Calculated properties

DFT (r2SCAN) predicts that Pa2AlC2 (Cmcm) has a crystal density of 10.13 g/cm3, a signed distance to the hull of all other phases (positive above) of 98 meV atom⁻¹, a cohesive energy Ec of 6.72 eV/atom and a DOS(EF) of 0.57 per eV per atom. DFT (r2SCAN) gives ZrTa3Ru4 (Pmmm) a mean Bader atomic volume of zirconium of 12.8 Å³, a mean Bader atomic volume of tantalum of 13.7 Å³ and a mean Bader atomic volume of ruthenium of 18.8 Å³. r2SCAN+rVV10 predicts that C8H18Cl2N6O4Pt (P-1) has a shortest H–Cl bond length of 2.21 angstrom. DFT (r2SCAN) gives Cd1 S2 Zn1 (Cm) (remark: signs depend on the cell's orientation) a piezoelectric strain tensor component d31 of 1.0 pC/N, a piezoelectric strain tensor component d32 of -2.5 pC/N, a piezoelectric strain tensor component d33 of 1.3 pC/N and a piezoelectric strain tensor component d35 of -4.5 pC/N. r2SCAN+rVV10 predicts that amorphous tantalum niobium oxide (Nb/(Ta+Nb) = 0.46) (remark: a learned potential made the glass; the cells have voids) has a harmonic specific heat at 500 K of 0.425 J g⁻¹ K⁻¹ and a harmonic specific heat at 600 K of 0.441 J g⁻¹ K⁻¹. r2SCAN+SOC predicts that electrons as charge carriers in Ag1 Ga1 O8 Se2 (C2/m) has a S at carrier concentration 1e+18 cm⁻³ and T = 600 K of -475 μV K⁻¹, a S at carrier concentration 1e+19 cm⁻³ and T = 600 K of -280 μV K⁻¹ and a S at carrier concentration 1e+20 cm⁻³ and T = 600 K of -111 μV K⁻¹. r2SCAN+rVV10 gives Ba1 Bi3 Cu1 (Pmn21) (remark: metallic, and in good metals electrons carry most of the heat) a K/G of 5.13, a longitudinal sound velocity of 2.61 km s⁻¹, a transverse sound velocity of 1.03 km s⁻¹, a mean sound velocity vm of 1.16 km s⁻¹, a Debye temperature of 111 K and a minimum lattice thermal conductivity of 0.27 W/m-K. HSE06+SOC gives holes in RhAsP (P21/c) a S at carrier concentration 1e+18 cm⁻³ and T = 300 K of 482 μV K⁻¹, a S at carrier concentration 1e+19 cm⁻³ and T = 300 K of 287 μV K⁻¹, a S at carrier concentration 1e+20 cm⁻³ and T = 300 K of 109 μV K⁻¹ and a S at carrier concentration 1e+21 cm⁻³ and T = 300 K of 42 μV K⁻¹. hybrid DFT (HSE06) gives Ni2 Si2 Ta1 (I4/mmm) (under an applied pressure of 10 GPa) a calculated bandgap of 0.00 eV. DFT-LDA predicts that Ge2 Mn1 Se4 (R-3m) has a DOS within ~0.4 eV of EF of 0.407 states/eV per atom, a near-EF spin polarization of 25.42 % and a maximum atom-resolved spin moment of 3.595 μ_B. DFT (r2SCAN) predicts that Ca5 Ga6 Mg1 (Immm) (remark: metallic, and in good metals electrons carry most of the heat) has a K/G of 1.61, a longitudinal sound velocity of 4.57 km s⁻¹, a transverse sound velocity of 2.66 km s⁻¹, a mean sound velocity vm of 2.95 km s⁻¹, a Debye temperature of 308 K and a minimum lattice thermal conductivity of 0.68 W/m-K. rVV10 gives C16H4Cl4N4 (P-1) (ε_biax = +1% in the (001) plane) a calculated smallest direct gap of 1.591 eV. r2SCAN+DMFT at 600 K with J = 0.5 eV and a fixed double counting predicts that φ-Mn3Al10 (j: 0.5, double counting: fixed, bands: r2scan, kelvin: 600) has a magnetic-ion contribution to the states at the poorer edge of the DMFT gap (0 if there is no gap or a wide band sets it) of 0.00 %. r2SCAN+rVV10 shifted to the HSE06 gap gives Cs2 I6 In1 Y1 (Fm-3m) an energy at which direct absorption first reaches 10 per micrometre of 3.78 eV, a direct optical absorption coefficient α at λ = 589 nm of 0.00 per μm and an ideal PCE at 0.5 μm absorber thickness (direct transitions only) of 3.7 %. DFT (r2SCAN) predicts that Os3 Sn7 (Im-3m) has a D(EF) with spin-orbit interaction of 0.49 per eV per atom. r2SCAN+rVV10 gives C12H11ClN2O (P21) a 2p orbital population per N atom (occupied states) of 3.3, a band center ε_2p − E_VBM of occupied N states of -4.81 eV, a 3p orbital population per Cl atom (occupied states) of 5.1 and a band center ε_3p − E_VBM of occupied Cl states of -2.91 eV.